{"formula": "PdBaNaH₃", "sg": "P6₃/mmc", "case": "vacancy on the sodium sublattice (V(Na))", "xc": "HSE06", "remark": "further charges may be stable", "(+/−) defect level above the top of the valence band [eV]": 0.61, "(+/−) defect level below the bottom of the conduction band [eV]": 1.74}